Computed values

rhombohedral C₄Mn₃O₁₂Pb (No. 155) | r2SCAN+U | T_CW -13 K